DFT results

r2SCAN+rVV10 predicts that monoclinic Na<sub>2</sub>CeScSe<sub>4</sub> in P2/m, #10 has an energy above the convex hull of 31 meV atom⁻¹, an energy of cohesion of 4.57 eV/atom and a ρ of 4.53 g/cm3.

r2SCAN+rVV10 gives monoclinic CaMg<sub>2</sub>Br<sub>6</sub> in C2/m, #12 an energy above the convex hull of 15 meV atom⁻¹, an energy of cohesion of 3.53 eV/atom and a ρ of 3.67 g/cm3.

r2SCAN+rVV10 gives NaPSe4 in Ama2 an energy above the convex hull of 105 meV atom⁻¹, an energy of cohesion of 2.92 eV/atom and a ρ of 3.79 g/cm3.

r2SCAN predicts that orthorhombic Cs<sub>2</sub>LiCuH<sub>4</sub> in Fddd, #70 has an energy above the convex hull of 0.0 meV atom⁻¹, an energy of cohesion of 2.32 eV/atom and a ρ of 3.56 g/cm3.

r2SCAN+rVV10 predicts that monoclinic Tl<sub>3</sub>AcSc<sub>2</sub>Te<sub>6</sub> in C2/m, #12 has an energy above the convex hull of 34 meV atom⁻¹, an energy of cohesion of 4.00 eV/atom, a ρ of 6.91 g/cm3 and a formation energy per atom including spin-orbit coupling of -1.098 eV/atom.

r2SCAN+rVV10 gives monoclinic Sn<sub>3</sub>S<sub>4</sub> in C2/m, #12 an energy above the convex hull of 90 meV atom⁻¹, an energy of cohesion of 3.68 eV/atom, a ρ of 4.75 g/cm3 and a formation energy per atom including spin-orbit coupling of -0.424 eV/atom.

r2SCAN+U predicts that triclinic MnV<sub>3</sub>Sb<sub>2</sub>(PO<sub>4</sub>)<sub>6</sub> in P1, #1 has an energy above the convex hull of 63 meV atom⁻¹, a ρ of 3.58 g/cm3 and a formation energy per atom including spin-orbit coupling of -2.327 eV/atom.

r2SCAN+rVV10 gives monoclinic PbLaO<sub>2</sub>(NO<sub>3</sub>) in Cm, #8 an energy above the convex hull of 63 meV atom⁻¹, an energy of cohesion of 5.00 eV/atom, a ρ of 6.14 g/cm3 and a formation energy per atom including spin-orbit coupling of -1.669 eV/atom.

r2SCAN+rVV10 gives triclinic C<sub>6</sub>H<sub>6</sub>BBrO<sub>2</sub> in P-1, #2 an energy above the convex hull of 187 meV atom⁻¹, an energy of cohesion of 5.05 eV/atom and a ρ of 1.93 g/cm3.

r2SCAN predicts that orthorhombic CeSi<sub>2</sub>P<sub>6</sub> in Cmc2<sub>1</sub>, #36 has an energy above the convex hull of 0.0 meV atom⁻¹, an energy of cohesion of 4.27 eV/atom and a ρ of 3.41 g/cm3.

r2SCAN+rVV10 predicts that triclinic C<sub>16</sub>H<sub>12</sub>Mn<sub>3</sub>N<sub>2</sub>O<sub>16</sub> in P-1, #2 has an energy above the convex hull of 145 meV atom⁻¹, an energy of cohesion of 5.29 eV/atom and a ρ of 2.30 g/cm3.

r2SCAN+U+rVV10 gives alpha-CrF<sub>4</sub> an energy above the convex hull of 10 meV atom⁻¹ and a ρ of 3.57 g/cm3. As measured, CrF4 (amorphous) has a density of 2.89 g/cm³.